r2SCAN and r2SCAN+rVV10 run on tetragonal BeCdTe2 (I-42d, tetragonal) (remark: signs depend on the cell's orientation) finished: electro-optic tensor element r63 = -3.11 pm/V, electro-optic tensor element r41 = -2.51 pm/V
r²SCAN run on CeHf7O16 (P1) (remark: signs depend on the cell's orientation) finished: electro-optic tensor element r41 = -0.44 pm/V, electro-optic tensor element r63 = -0.43 pm/V, electro-optic tensor element r11 = -0.43 pm/V, electro-optic tensor element r23 = 0.40 pm/V, electro-optic tensor element r22 = 0.27 pm/V, electro-optic tensor element r42 = 0.24 pm/V
r²SCAN run on monoclinic NaZn(CO3)(OH) (Pc, monoclinic) (remark: signs depend on the cell's orientation) finished: electro-optic tensor element r23 = 3.19 pm/V, electro-optic tensor element r42 = 2.37 pm/V, electro-optic tensor element r33 = -2.36 pm/V, electro-optic tensor element r62 = 1.08 pm/V, electro-optic tensor element r21 = 1.07 pm/V, electro-optic tensor element r13 = 0.99 pm/V
r2SCAN and r2SCAN+rVV10 run on monoclinic As3Mg2PSn2 (C2, monoclinic) (remark: signs depend on the cell's orientation) finished: electro-optic tensor element r52 = 2.20 pm/V, electro-optic tensor element r22 = 0.17 pm/V
r²SCAN run on BaBi(SeO3)2Cl (Cmc21) (remark: signs depend on the cell's orientation) finished: electro-optic tensor element r33 = -7.82 pm/V, electro-optic tensor element r51 = -6.06 pm/V, electro-optic tensor element r42 = -1.50 pm/V, electro-optic tensor element r23 = 0.26 pm/V, electro-optic tensor element r13 = -0.11 pm/V
r2SCAN and r2SCAN+rVV10 run on monoclinic Al2Cu2STe3 (C2, monoclinic) (remark: signs depend on the cell's orientation) finished: electro-optic tensor element r63 = -1.33 pm/V, electro-optic tensor element r52 = -1.24 pm/V, electro-optic tensor element r41 = -1.18 pm/V, electro-optic tensor element r43 = -1.18 pm/V, electro-optic tensor element r32 = -0.98 pm/V, electro-optic tensor element r12 = 0.79 pm/V
r²SCAN run on tetragonal As2Mg (I4_122, tetragonal) (remark: signs depend on the cell's orientation) finished: electro-optic tensor element r41 = -0.43 pm/V
r²SCAN run on rhombohedral Li2O6TeZr (R3, rhombohedral) (remark: signs depend on the cell's orientation) finished: electro-optic tensor element r33 = 4.64 pm/V, electro-optic tensor element r13 = -2.56 pm/V, electro-optic tensor element r22 = -0.86 pm/V, electro-optic tensor element r11 = -0.44 pm/V, electro-optic tensor element r41 = -0.36 pm/V, electro-optic tensor element r51 = 0.08 pm/V
r2SCAN and r2SCAN+rVV10 run on brushite (CaHPO4·2H2O) (remark: signs depend on the cell's orientation) finished: electro-optic tensor element r33 = -1.50 pm/V, electro-optic tensor element r51 = 0.55 pm/V, electro-optic tensor element r42 = -0.54 pm/V, electro-optic tensor element r31 = 0.52 pm/V, electro-optic tensor element r13 = 0.48 pm/V, electro-optic tensor element r11 = 0.32 pm/V
r2SCAN and r2SCAN+rVV10 run on BaAu2SiSeS3 (P1) (remark: signs depend on the cell's orientation) finished: electro-optic tensor element r23 = -0.21 pm/V, electro-optic tensor element r13 = 0.20 pm/V, electro-optic tensor element r52 = -0.18 pm/V, electro-optic tensor element r61 = 0.10 pm/V, electro-optic tensor element r22 = 0.09 pm/V, electro-optic tensor element r11 = -0.03 pm/V
r²SCAN run on orthorhombic BS3Sm (Pna2_1, orthorhombic) (remark: signs depend on the cell's orientation) finished: electro-optic tensor element r42 = -4.13 pm/V, electro-optic tensor element r23 = -3.25 pm/V, electro-optic tensor element r33 = 2.31 pm/V, electro-optic tensor element r51 = -0.11 pm/V, electro-optic tensor element r13 = 0.03 pm/V
r²SCAN run on rhombohedral SeZn (R3m, rhombohedral) (remark: signs depend on the cell's orientation) finished: electro-optic tensor element r33 = -2.80 pm/V, electro-optic tensor element r13 = 1.35 pm/V, electro-optic tensor element r51 = 1.34 pm/V, electro-optic tensor element r22 = 0.68 pm/V
r2SCAN and r2SCAN+rVV10 run on orthorhombic CsS4SiTb (P2_12_12_1, orthorhombic) (remark: signs depend on the cell's orientation) finished: electro-optic tensor element r52 = 0.69 pm/V, electro-optic tensor element r63 = 0.29 pm/V, electro-optic tensor element r41 = 0.27 pm/V
r²SCAN run on tetragonal Ag2HgS4Si (I-42m, tetragonal) (remark: signs depend on the cell's orientation) finished: electro-optic tensor element r63 = 5.57 pm/V, electro-optic tensor element r41 = 5.27 pm/V
r²SCAN run on α-O8Pb3V2 (remark: signs depend on the cell's orientation) finished: electro-optic tensor element r61 = -5.38 pm/V, electro-optic tensor element r12 = -4.62 pm/V, electro-optic tensor element r22 = 3.36 pm/V, electro-optic tensor element r41 = 3.23 pm/V, electro-optic tensor element r52 = 2.30 pm/V, electro-optic tensor element r43 = -2.18 pm/V
r²SCAN run on Ba7Cl2F12 (P-6) (remark: signs depend on the cell's orientation) finished: electro-optic tensor element r11 = 0.21 pm/V, electro-optic tensor element r22 = 0.13 pm/V
r²SCAN run on tetragonal O8PbZr3 (I-42m, tetragonal) (remark: signs depend on the cell's orientation) finished: electro-optic tensor element r41 = 3.56 pm/V, electro-optic tensor element r63 = 1.93 pm/V
r2SCAN and r2SCAN+rVV10 run on triclinic InSe3 (P1, triclinic) (remark: signs depend on the cell's orientation) finished: electro-optic tensor element r12 = 1.93 pm/V, electro-optic tensor element r52 = -1.92 pm/V, electro-optic tensor element r41 = -1.86 pm/V, electro-optic tensor element r31 = -1.86 pm/V, electro-optic tensor element r51 = -1.36 pm/V, electro-optic tensor element r63 = -1.01 pm/V
r²SCAN run on cubic ClNaO3 (remark: signs depend on the cell's orientation) finished: electro-optic tensor element r41 = -0.21 pm/V
r2SCAN and r2SCAN+rVV10 run on monoclinic SSe (C2, monoclinic) (remark: signs depend on the cell's orientation) finished: electro-optic tensor element r61 = 0.94 pm/V, electro-optic tensor element r32 = -0.14 pm/V
r²SCAN run on BiGa2Al(BO3)4 (C2) (remark: signs depend on the cell's orientation) finished: electro-optic tensor element r32 = 0.48 pm/V, electro-optic tensor element r63 = -0.43 pm/V
r2SCAN and r2SCAN+rVV10 run on monoclinic GeKLaS4 (P2_1, monoclinic) (remark: signs depend on the cell's orientation) finished: electro-optic tensor element r41 = 0.16 pm/V, electro-optic tensor element r63 = -0.06 pm/V
r²SCAN run on trigonal La6MgS14Sn2 (P3, trigonal) (remark: signs depend on the cell's orientation) finished: electro-optic tensor element r33 = 1.15 pm/V, electro-optic tensor element r13 = -0.93 pm/V, electro-optic tensor element r51 = 0.27 pm/V, electro-optic tensor element r41 = 0.12 pm/V, electro-optic tensor element r22 = -0.06 pm/V, electro-optic tensor element r11 = 0.03 pm/V
r2SCAN and r2SCAN+rVV10 run on orthorhombic Se4SiSr2 (Ama2, orthorhombic) (remark: signs depend on the cell's orientation) finished: electro-optic tensor element r23 = 1.97 pm/V, electro-optic tensor element r51 = -1.93 pm/V, electro-optic tensor element r42 = 1.92 pm/V, electro-optic tensor element r13 = -1.80 pm/V, electro-optic tensor element r33 = 1.42 pm/V